Q: What does r²SCAN give for SrCu2Ga3 in P6/mmm?
A: The shortest Cu–Ga bond length is 2.58 Å and the shortest Sr–Cu bond length is 3.15 Å.

Task: estimate the r²SCAN+rVV10 result for FrAmPo2 in R-3m.
Answer: shortest Am–Po bond length 3.25 Å and shortest Fr–Po bond length 3.94 Å

Task: estimate the r²SCAN+rVV10 result for Ba(SCN)Cl·H2O in Pnma.
Answer: shortest O–H bond length 0.97 Å, shortest C–N bond length 1.17 Å, shortest C–S bond length 1.63 Å, shortest Ba–O bond length 2.70 Å and shortest Ba–Cl bond length 3.16 Å

Task: estimate the r²SCAN result for ZnGa14Al in P4/mmm.
Answer: Ga–Ga nearest-neighbor distance 2.82 Å, shortest Ga–Al bond length 2.83 Å and shortest Zn–Ga bond length 2.83 Å